## Zr6CoZn5 (space group Immm)
r2SCAN results
Drude plasma energy ħΩ_p: 2.33 eV
√⟨v_F²⟩: 2.66 ×10⁵ m/s
resistivity–mean free path product (ρλ): 25.4 ×10⁻¹⁶ Ω m²
smallest intraband plasma frequency: 2.12 eV
largest principal value of ω_p: 2.46 eV
electrical resistivity times electron mean free path (ρ·λ) for transport along the best axis: 22.5 ×10⁻¹⁶ Ω m²